We ran MS1 on BaPbHf2O6 in Fm-3m, no. 225 and found that its unit-cell volume is 570.7 Å³ and its number of atoms in the cell is 40. When CoBeB in P21/m is calculated with r²SCAN, the unit-cell volume (12 atoms) is 91.92 Å³. When RaAuSeF in P4/nmm, no. 129 is calculated with PET-MAD-S 1.6 (machine-learned potential), the unit-cell volume (8 atoms) is 194.1 Å³ and the volume per atom is 24.26 Å³. When Ba2MgPt2Zn in P-4m2 is calculated with r²SCAN, the unit-cell volume is 156.1 Å³ and the number of atoms in the cell is 6. When Fe3Zn in Fm-3m is calculated with r²SCAN, the unit-cell volume is 194.4 Å³, the number of atoms in the cell is 16 and the volume per atom is 12.15 Å³. When MnPtAl in P63/mmc, no. 194 is calculated with r²SCAN, the unit-cell volume (Z = 2) is 89.34 Å³. We ran GGA-PBE on Sr2TiSnO6 in Fm-3m and found that its unit-cell volume is 520.6 Å³ and its number of atoms in the cell is 40. We ran SevenNet-l3i5 (machine-learned potential) on BaSrCaAg3O6 in Cm and found that its unit-cell volume is 381.9 Å³ and its number of atoms in the cell is 24. When MnSe in P63/mmc, no. 194 is calculated with PET-OMat-S (machine-learned potential), the unit-cell volume is 76.52 Å³, the number of atoms in the cell is 4 and the volume per atom is 19.13 Å³. We ran HSE06+D3 on CuZn2GaTe4 in I-42m, no. 121 and found that its unit-cell volume is 430.2 Å³ and its number of atoms in the cell is 16. We ran r²SCAN on BeMg3Se2Te2 in Pmm2, no. 25 and found that its unit-cell volume is 216.8 Å³ and its number of atoms in the cell is 8. We ran HSE on SrSiF in R-3m, no. 166 and found that its unit-cell volume (hexagonal axes) is 362.6 Å³ and its number of atoms in the cell is 18.